First-principles data

crystal; symmetry; functional; remark; result
Mg₉W₁₂(OH)₂S₂₄Br₁₆; C2; r2SCAN; -; total magnetic moment 0.00 μB per formula unit
Gd₅Ru₃Zn₂; I2₁3; PBE+U; another spin order may be lower; total magnetic moment per formula unit 35.9 μB
YMoC; C2/m; r2SCAN; -; total magnetic moment per formula unit 0.00 Bohr magnetons
ZrCo₃Ge₃; R3̄m; r2SCAN; the magnetic order is undecided; total magnetic moment per formula unit 0.48 μB
HfMnAu₄; P4/mmm; PBEsol; -; magnetic moment 3.94 μB/formula unit
V₃In₂Sn₅; Amm2; r2SCAN; -; net moment per formula unit 0.00 μB
LiTaOsAl; F4̄3m; PBE; -; total magnetic moment per formula unit 0.00 Bohr magnetons
Na₂BiCrF₈; Cmmm; r²SCAN+U; -; net magnetic moment 3.0 μB/formula unit
Ca₂Rh₃As; R3̄m; r2SCAN; -; total magnetic moment 0.00 μB per formula unit
NdPtAl2Si; I4mm; PBE; 4f moments left out; total magnetic moment 0.00 μB per formula unit
MnZn₂P₂; P3̄m1; r²SCAN+rVV10; -; net moment per formula unit 0.00 μB
CrCu₈; I4/mmm; r²SCAN+rVV10; another spin order may be lower; total magnetic moment per formula unit 4.27 Bohr magnetons
Ba₂Mn₃O₅; Immm; PBEsol; another spin order may be lower; net magnetic moment 13.13 μB/formula unit
pyrochlore neodymium dititanate; -; r2SCAN; 4f moments left out; net moment 0.00 μB/formula unit
LaCu₂; P6/mmm; r²SCAN+rVV10; -; total spin moment 0.00 μB/formula unit
Cs₃Mn₂Br₂Cl₅; I4/mmm; r²SCAN+U+rVV10; -; total magnetic moment 0.00 μB/formula unit
Y2C; P-3m1; r²SCAN+rVV10; -; total magnetic moment per formula unit 0.00 Bohr magnetons
AmS₃; P2₁/m; r²SCAN+rVV10; -; net magnetic moment 0.00 μB per formula unit
YAlHf2O7; Cmcm; r2SCAN; -; magnetic moment per formula unit 0.00 μB
Li₃Ru₃PdO₈; R3̄m; r2SCAN; another spin order may be lower; total magnetic moment 3.0 μB per formula unit
Co₆AgNi; P6̄m2; LAK; another spin order may be lower; total spin moment 11.82 μB/formula unit
Mn₂RhAu; I4/mmm; r2SCAN; -; magnetic moment 0.00 μB per formula unit
LuMn₄P₂; P4₂/mnm; r2SCAN; -; total spin moment per formula unit 0.00 μB
ScZr₂N₃; Immm; r2SCAN; -; magnetic moment per formula unit 0.00 μB